Calculated properties

Calculations on SnGa2In (space group Cmcm, orthorhombic) with r²SCAN yield an electron occupation of the 4p subshell per gallium atom of 1.9, an occupied Ga 4p band centre relative to EF of -3.93 eV, an electron occupation of the 5s subshell per tin atom of 1.4, an occupied Sn 5s band centre relative to EF of -6.84 eV, an electron occupation of the 5p subshell per tin atom of 2.4 and an occupied Sn 5p band centre relative to EF of -3.35 eV.
Calculations on ZrHf2Pb3O9 (space group P3m1, trigonal) with MACE-MPA-0 (machine-learned potential) yield a formation enthalpy of -2.69 eV atom⁻¹.
Calculations on Bi4Sn2In5 (space group P2/m, monoclinic) with r²SCAN+rVV10 yield a spectral width of the indefinite-permittivity range of 0.00 eV and a mean imaginary dielectric constant ε₂ due to interband transitions at wavelengths of 800 to 2500 nm of 73.
Calculations on Nb3NiSe6 (space group P6322, hexagonal) with r²SCAN yield a rigidity modulus of 53.5 GPa, a Young modulus of 130 GPa, a Poisson ratio of 0.21, a theoretical density of 6.76 g cm⁻³, a K of 73.1 GPa and a universal anisotropy index A^U of 0.19.